[optPBE-vdW] Cs₂KIrF₆ [Fm-3m], (110) surface plane, 9.6 Å film: computed min. direct gap = 1.392 eV